Computed values

Li migration by the interstitial mechanism in Li2SnSe3 [Cc] (charge: 1, path: the easiest) was studied in r2SCAN+rVV10 on a learned potential's paths, where its E_m equals 0.32 eV.
Within r2SCAN on a learned potential's paths, diffusion of interstitial silver in AgMg2AlS4 [I-42m] (ion charge: 1, path: the easiest) is found to have an E_m of 0.21 eV.
Diffusion of interstitial manganese in ZnSe (zinc selenide) (q=+2, unpaired electrons: 5) was studied in HSE06 (remark: this method missed its lab check), where its migration energy barrier for 3D percolation equals 0.74 eV.
Migration of the barium vacancy in Ruddlesden-Popper barium orthostannate [I4/mmm] (ion charge: 2, path: the easiest) was studied in r2SCAN on a learned potential's paths, where its E_m equals 1.79 eV.
Diffusion of interstitial silver in β-silicon nitride (q=+1) was studied in r2SCAN, where its E_m along [0 0 1] equals 0.07 eV.
Diffusion of interstitial titanium in diamond-cubic carbon (q=0) was studied in r2SCAN, where its migration energy barrier for 3D percolation equals 1.57 eV.
Within r2SCAN, diffusion of interstitial aluminum in zircon-type ZrSiO4 (q=+3) (remark: this method missed its lab check) is found to have an E_m along [0 0 1] of 0.51 eV.
Within r2SCAN, diffusion of interstitial germanium in InP (indium phosphide) (q=+2) is found to have a migration energy (E_m) for three-dimensional transport of 1.29 eV.